DFT results

| compound | space group | system | theory | defect's deepest level, from the nearer band edge [eV] |
|---|---|---|---|---|
| bixbyite In2O3 | Ia-3 | interstitial Te | r2SCAN, against HSE06's band edges | 1.25 |